Simulation summary

LaThCo4B4 (space group F222) | DFT-r2SCAN | volume per atom: 12.7 A^3/atom
Nb₄Rh₂Te₁₃ (niobium rhodium telluride) (space group C2/m) | r2SCAN+rVV10 | exfoliation energy per unit area: 21.5 meV/Å² | exfoliation energy without dispersion correction: 4.93 meV/Å²
K₂BeMnCl₆ (potassium beryllium manganese chloride) (space group R32) | r2SCAN+U+rVV10 | volume magnetization μ0M: 0.19 T
Na₂ZrSeS₂ (space group C2/m) | DFT-r2SCAN | electric field gradient Vzz at S: -1.13 ×10²¹ V/m² | ηQ(S): 0.38 | modulus of the sulfur nuclear quadrupole coupling e²Qq/h: 1.90 MHz | highest S NQR frequency: 0.974 MHz
W₃P (tungsten phosphide) (space group I4̄2m) | DFT-r2SCAN | incompressibility: 309 GPa
Zr-Ti-Zn compound Zr₃TiZn₂ (space group Cmmm) | DFT-r2SCAN | Zr-4d N(EF) per eV per Zr atom: 1.04 | Ti-3d N(EF) per eV per Ti atom: 0.51 | Zn-3d N(EF) per eV per Zn atom: 0.018
B₈P₆SbAs (space group Amm2), -3.6% [001] uniaxial strain | DFT-PBEsol | volume per atom: 12.2 A^3/atom
Cu₂GeS₃ (space group Imm2), -1.2% [001] uniaxial strain | optB88-vdW | DOS within ~0.2 eV of EF: 0.092 states/eV per atom
BaHf(BO₃)₂ (space group R3̄) | DFT-r2SCAN | E_f: -3.21 eV atom⁻¹
W-Ni compound W₄Ni (space group I4/m) | DFT-r2SCAN | DOS within ~0.4 eV of EF: 0.851 states/eV per atom
Ru-Co compound Ru₃Co (space group P6₃/mmc), (101̄0) slab, 9.1 Å thick film | DFT-PBEsol | electron work function: 4.97 eV
Zn₃InAlSe₆ (zinc indium aluminum selenide) (space group R3) | r2SCAN and r2SCAN+rVV10 | optical dielectric constant: 6.25 | ε_ion: 3.19 | real part of the refractive index: 2.50 | birefringence: 0.032 | reflectance R (hν < Eg): 0.184 | αe: 40.6 Å³ per formula unit
KBiP2Se6 (space group P21) | r2SCAN+rVV10 | E_f: -0.49 eV atom⁻¹
SnGeO₃ (space group R3̄) | DFT-r2SCAN (remark: without LO-TO splitting) | highest phonon wavenumber at q = 0 (without LO–TO splitting): 882 cm-1
Ni-Ag compound NiAg₃ (space group Pmmm) | r2SCAN+rVV10 | calculated band gap: 0.00 eV
BaNd₂ZnO₅ (barium neodymium zinc oxide) (space group I4/mcm) | DFT-r2SCAN (remark: without LO-TO splitting) | highest phonon wavenumber at q = 0 (without LO–TO splitting): 649 cm-1
C₁₆H₁₄CaN₂O₄(110) surface (space group C2/c), terminated by half a layer of H over H | r2SCAN+rVV10 | γ_surf: 0.12 J m⁻²
C₁₀H₂₂O₄ (space group P2₁/c) | r2SCAN+rVV10 | ΔE_hull: 103 meV per atom | atomisation energy per atom: 4.26 eV atom⁻¹ | ρ: 1.29 g cm⁻³
GaPSe₄ (space group P222) | r2SCAN+rVV10 | occupation n_4s per Ga atom: 1.0 | Ga 4s-band center vs. VBM (occupied states): -7.00 eV | occupation n_4p per Ga atom: 1.7 | occupation n_3p per P atom: 2.9 | occupation n_4p per Se atom: 4.3 | Se 4p-band center vs. VBM (occupied states): -2.39 eV
Zr-Ru-Pd compound Zr₅Ru₄Pd (space group P4/mmm) | DFT-r2SCAN | absorptive part of the interband relative permittivity at 3 eV: 18 | absorptive part of the interband relative permittivity at 5 eV: 14
Sr-Rh-Ir-Sn compound SrRhIrSn₂ (space group P4/nmm), 193Ir nuclear gamma resonance (NGR) spectrum | DFT-r2SCAN | isomer shift (IS) at the Ir site relative to Ir metal: 0.37 mm/s
YPdSi₂ (yttrium palladium silicide) (space group Cmcm) | DFT-r2SCAN | worst-axis resistivity scaling figure of merit ρ0 × λ: 24.2 ×10⁻¹⁶ Ω m²
RbLiHgBr₄ (rubidium lithium mercury bromide) (space group P2₁/m) | r2SCAN+rVV10 | volume per atom: 30.4 A^3/atom
Si₉O₂N₆ (space group P2₁), v_N× defect, N-rich regime | DFT-r2SCAN | ΔEf: 5.26 eV
Fm3̄m SrF₂ (110) on I4̄2d CuGaTe₂ (110) | r2SCAN+rVV10 with HSE06 band edges | valence band discontinuity ΔEv (positive if higher in SrF₂): -5.42 eV | conduction band discontinuity ΔEc (positive if higher in SrF₂): 2.45 eV
Gd-Ni-Ir compound GdNi₂Ir₃ (space group P6/mmm) | DFT-r2SCAN | magnitude of ms(Gd) with SOC: 7.01 μ_B | total spin magnetic moment with spin-orbit coupling: 6.83 μB per formula unit
TiSe₂ (titanium selenide) (space group R3̄m) | r2SCAN+rVV10 | E_f: -1.29 eV atom⁻¹
La-Ag-Al compound LaAg₂Al₂ (space group I4/mmm), Zn_Ag defect, 1-in-10 replacement | DFT-r2SCAN | DOS within ~0.4 eV of EF: 0.542 states/eV per atom
HgB₂GeO₆ (space group R3̄), -0.75% (112̄0) biaxial strain | DFT-PBEsol (remark: doubtful) | mh* (harmonic average over directions): 1.715 mₑ
C₁₅H₁₅NO₄ (space group P1̄) | r2SCAN+rVV10 shifted to the HSE06 gap | static index of refraction (electronic only): 1.78 | optical dielectric constant: 3.17 | real part of the complex refractive index at 589 nm: 1.85 | optical anisotropy Δn in the long-wavelength limit: 0.292 | birefringence value (Δn) at λ = 589 nm: 0.344 | direct optical absorption onset E_onset at 1 μm⁻¹: 2.98 eV
CsNaZnI₄ (cesium sodium zinc iodide) (space group P2₁/m) | r2SCAN+rVV10 | mean Cs Bader volume: 40.6 Å3 | mean Na Bader volume: 11.2 Å3 | mean Zn Bader volume: 14.9 Å3 | mean I Bader volume: 53.2 Å3
Ba2Sb2O7 (space group Imma), (100) surface | r2SCAN+rVV10 | γ_surf: 1.76 J m⁻²